Calculated properties

r²SCAN+rVV10 run on SrRh2Sb2 in I4/mmm finished: atomic volume = 22.5 Å³ per atom